Simulation summary

- Ca₂Ga₇Pd [P-4m2]: r²SCAN formation energy -0.52 eV per atom
- Al₆AsN₂P₃ [P3m1]: r²SCAN formation energy -0.68 eV per atom
- HgLi₂Se₄Si [Ama2]: HSE06 formation energy -0.83 eV per atom
- La₆S₂Se₃Sn [C2/m]: r2SCAN+rVV10 formation energy -2.09 eV per atom
- lanthanum tantalum oxynitride [Pna2₁]: rev-vdW-DF2 formation energy -2.16 eV per atom
- ordered Ti₀.₇₅Hf₀.₂₅ [Amm2]: OFR2 formation energy 0.04 eV per atom
- CrNO₅Ta₂ [C2/m]: r2SCAN+U formation energy -2.61 eV per atom
- HfVB4 [Pmma], 2 + 2 superlattice: WC (remark: doubtful: it includes the strain energy of another functional's geometry) formation energy -0.90 eV per atom
- Al₂Ga₂La [I4/mmm]: r²SCAN formation energy -0.55 eV per atom
- MgSe₃Zn₂ [P31m]: PBEsol formation energy -0.84 eV per atom
- LiScCo2Pd2Sn2 [P4mm]: r²SCAN formation energy -0.46 eV per atom
- C₂La₂Te [C2/c]: r²SCAN formation energy -0.99 eV per atom
- C₃Ti₂W₂ [Imm2]: PET-OMat-S (machine-learned potential) formation energy -0.48 eV per atom
- B₁₆Ca₃Mg [Pm]: PBEsol formation energy -0.29 eV per atom
- C₂₁H₁₂OS₂ [P2/c]: HSE06+D3(BJ) formation energy 0.01 eV per atom
- Br₁₆Cl₈MnMo₇ [Cm]: r2SCAN+U+rVV10 formation energy -0.99 eV per atom
- CGe₃Si₆ [Cm]: r2SCAN+rVV10 formation energy 0.19 eV per atom
- Y3Mg2Au3 [P63/mcm]: r²SCAN formation energy -0.77 eV per atom
- Cu₃LaO₄ [Pm-3n]: HSE06 formation energy -1.33 eV per atom
- AlBInP₃ [Cm]: PET-MAD-S 1.6 (machine-learned potential) formation energy -0.32 eV per atom
- Ta8CN7 [Fm-3m]: r²SCAN formation energy -0.95 eV per atom
- CFe₂Ge₂Sc₂ [C2/m]: r²SCAN formation energy -0.53 eV per atom
- In2SnTeO8 [Cmmm]: r2SCAN+D3(BJ)-ATM formation energy -1.64 eV per atom
- AlGaSe₄Tl₂ [I-42m]: PBEsol formation energy -0.62 eV per atom
- Ag₄EuMg₂ [I4/mmm]: r²SCAN formation energy -0.26 eV per atom
- NbW₃ [Immm]: r2SCAN+rVV10+SOC (remark: doubtful: it includes the strain energy of another functional's geometry) formation energy -0.04 eV per atom
- Sc4Cu2AuGa [R-3m]: r²SCAN formation energy -0.53 eV per atom
- Ag2Cr3NbS8 [P2/m]: r²SCAN formation energy -0.84 eV per atom
- CuGa₃La [I-4m2]: r²SCAN formation energy -0.59 eV per atom
- Rb₂(C₆HO₄Cl₂)₂(C₆H₂O₄Cl₂)·6H₂O [P-1]: r2SCAN+rVV10 formation energy -0.78 eV per atom
- Bi4GeS7 [P-3m1]: r2SCAN+rVV10 formation energy -0.37 eV per atom
- ordered Hf₀.₅Zr₀.₅In₃ [P4/nmm], superlattice, 2/2 stacking: r²SCAN formation energy -0.24 eV per atom